Simulation summary

At the r2SCAN level, Sn<sub>5</sub>Pd<sub>2</sub>Ba in Immm, #71 shows a free-carrier plasma frequency of 4.62 eV, a Fermi velocity v<sub>F</sub> (rms) of 7.10 ×10⁵ m/s, a ρλ of 17.7 ×10⁻¹⁶ Ω m², a lowest Drude plasma frequency of 3.38 eV, a maximum plasma frequency of 5.84 eV and a best-axis ρλ of 11.4 ×10⁻¹⁶ Ω m². According to r2SCAN, Cu<sub>2</sub>PdTi<sub>2</sub> in P4/nmm, #129 has a free-carrier plasma frequency of 3.16 eV, a Fermi velocity v<sub>F</sub> (rms) of 3.71 ×10⁵ m/s, a ρλ of 18.6 ×10⁻¹⁶ Ω m², a lowest Drude plasma frequency of 1.13 eV, a maximum plasma frequency of 3.79 eV and a best-axis ρλ of 13.0 ×10⁻¹⁶ Ω m². According to r2SCAN, InMn<sub>2</sub>Zr<sub>2</sub> in Cmmm, #65 has a free-carrier plasma frequency of 3.59 eV, a Fermi velocity v<sub>F</sub> (rms) of 3.44 ×10⁵ m/s, a ρλ of 14.4 ×10⁻¹⁶ Ω m², a lowest Drude plasma frequency of 2.36 eV, a maximum plasma frequency of 4.43 eV and a best-axis ρλ of 10.3 ×10⁻¹⁶ Ω m². At the r2SCAN level, orthorhombic CoTe2 in Pnnm shows a free-carrier plasma frequency of 3.13 eV, a Fermi velocity v<sub>F</sub> (rms) of 5.80 ×10⁵ m/s, a ρλ of 30.6 ×10⁻¹⁶ Ω m², a lowest Drude plasma frequency of 2.84 eV, a maximum plasma frequency of 3.39 eV and a best-axis ρλ of 26.1 ×10⁻¹⁶ Ω m².